DFT results

Within rev-vdW-DF2, Ni2TeSe3 (Pm) (remark: doubtful: the cells may differ in a second way, such as a distortion that only some of them made, so their differences needn't come from the stated change) is found to have a configurational energy (R-3m ordering taken as zero) of -43.03 meV/atom.